formula  space group  case  method  remark  result
MgSiP2  Pna21  holes  HSE06 + SOC  -  max. power factor/τ (Seebeck magnitude ≥ 100 μV/K, T = 300 K) 4.1 ×10¹⁰ W/(m K² s)
CdIn4P4S  No. 160  holes  HSE06 + SOC  -  maximum PF/τ at room temperature 4.8 ×10¹⁰ W/(m K² s)
Ba3(BO3)P  No. 194  holes  r²SCAN + SOC  -  maximum PF/τ at room temperature 25 ×10¹⁰ W/(m K² s); maximum PF/τ at 600 K 39 ×10¹⁰ W/(m K² s)
La3ZnAlS7  No. 173  n-type carriers  r²SCAN + SOC  -  maximum PF/τ at room temperature 8.9 ×10¹⁰ W/(m K² s); maximum PF/τ at 600 K 14 ×10¹⁰ W/(m K² s); maximum PF/τ at 900 K 17 ×10¹⁰ W/(m K² s)
ErBi  No. 225  n-type carriers  HSE  -  maximum PF/τ at room temperature 1.1 ×10¹⁰ W/(m K² s); maximum PF/τ at 600 K 4.2 ×10¹⁰ W/(m K² s); maximum PF/τ at 900 K 9.3 ×10¹⁰ W/(m K² s)
NaBaBO3  No. 12  holes  r²SCAN + SOC  The holes are so heavy that they may hop rather than move in bands, which the calculation assumes  maximum PF/τ at room temperature 9.8 ×10¹⁰ W/(m K² s); maximum PF/τ at 600 K 18 ×10¹⁰ W/(m K² s); maximum PF/τ at 900 K 19 ×10¹⁰ W/(m K² s)
BaTiSe3  P63/mmc  holes  r²SCAN + SOC  The undoped crystal's own electrons and holes change the coefficient by 10 μV/K or more up to 10²¹ per cm³ at 300 K, up to 10²¹ at 600 K and up to 10²¹ at 900 K, and the second set's often at heavier doping and lower temperature too. Those values, of which some even have their sign reversed, hang on the overlap, and on giving electrons and holes the same relaxation time. r2SCAN can close a real gap. HSE06 gives these bands no gap  maximum PF/τ at room temperature 7.5 ×10¹⁰ W/(m K² s); maximum PF/τ at 600 K 20 ×10¹⁰ W/(m K² s); maximum PF/τ at 900 K 28 ×10¹⁰ W/(m K² s)
Ca3SiO  No. 221  holes  HSE06 + SOC  -  maximum PF/τ at room temperature 7.8 ×10¹⁰ W/(m K² s); maximum PF/τ at 600 K 23 ×10¹⁰ W/(m K² s); maximum PF/τ at 900 K 41 ×10¹⁰ W/(m K² s)